First-principles data

At the r2SCAN meta-GGA level, KCu2Cl4F (P-1) shows an energy of formation of -1.33 eV per atom.
At the DFT (PBEsol) level, ordered Mg0.75Hg0.25S (P-43m, no. 215) shows an energy of formation of -1.10 eV per atom.
At the r2SCAN meta-GGA level, VFeCoGa (F-43m) shows an energy of formation of -0.24 eV per atom.
According to rev-vdW-DF2, Bi3SbSe2Te4 (Pm, no. 6) has an energy of formation of -0.27 eV per atom.